DFT results

formula & symmetry & method & ΔEf [eV atom⁻¹] \\
\hline
HgV2O6 & C2/m & r²SCAN+rVV10 & -2.10 \\
CsYZnF6 & Imma & DFT-PBE & -3.22 \\
ZnGa2Te4 & I-42m & DFT-r2SCAN & -0.46 \\
LiIn2Ge & Fm-3m & DFT-PBE & -0.04 \\